First-principles data

Pt2Ge (P6_3/mmc) was studied in r2SCAN+rVV10, where its unit cell volume equals 92.79 Å³, its number of formula units Z equals 2 and its volume per atom equals 15.46 Å³. ZrTi3O8 (I-42m) was studied in PET-OMAD-S (machine-learned potential), where its conventional cell volume equals 242.1 Å³ and its number of formula units Z equals 2. AlZrTaC3 (C2) was studied in SevenNet-0 (machine-learned potential), where its unit cell volume equals 138.3 Å³, its number of formula units Z equals 2 and its volume per atom equals 11.53 Å³. Within DFT (r2SCAN), ThNi9Si4 (I4/mcm) is found to have a volume of the conventional unit cell (Z = 4) of 683.8 Å³. Heusler ScPd2In (Fm-3m) was studied in OFR2, where its unit cell volume equals 274.1 Å³ and its number of atoms in the cell equals 16. Within HSEsol, CoFe2O4 (cobalt ferrite) (Imma) is found to have a unit-cell volume (Z = 4) of 285.6 Å³ and a volume per atom of 10.20 Å³. Within r2SCAN+U, KLi2CrF6 (P4mm) is found to have a unit cell volume of 126.5 Å³ and a number of formula units Z of 1. Within DFT (PBEsol), ZrSiC2 (P6_3mc) is found to have a conventional cell volume (Z = 2) of 105.6 Å³. BaCu2O4 (Cmmm) was studied in DFT (r2SCAN), where its unit cell volume equals 219.1 Å³ and its number of formula units Z equals 2. Sc2Mo2C3 (P-1) was studied in DFT (r2SCAN), where its volume of the conventional unit cell (Z = 1) equals 91.03 Å³. Within MS1, RbNaMg2P2 (P4mm) is found to have a conventional cell volume of 152.5 Å³, a number of formula units Z of 1 and a volume per atom of 25.42 Å³. MnPt5 (Cmmm) was studied in HSE03, where its unit cell volume (12 atoms) equals 181.5 Å³. Within SevenNet-l3i5 (machine-learned potential), Sr2RuCuO6 (R3) (remark: doubtful) is found to have a volume of the conventional unit cell (hexagonal axes, 30 atoms) of 373.4 Å³. LiAgUF8 (I-4m2) was studied in HISS, where its unit cell volume equals 335.5 Å³, its number of formula units Z equals 2 and its volume per atom equals 15.25 Å³. NiSiO3 (nickel metasilicate) (C2/c) was studied in r2SCAN+rVV10, where its cell volume V (Z = 8) equals 421.8 Å³. Within DFT (r2SCAN), Sc4Rh7Si6 (I4/mmm) is found to have a conventional cell volume of 536.2 Å³, a number of formula units Z of 2 and a volume per atom of 15.77 Å³.